{"compound": "cubic InSn7", "space_group": "P-43m", "system": "neutral In monovacancy (V_{In}), In-rich conditions", "method": "r2SCAN", "formation energy [eV]": 2.0}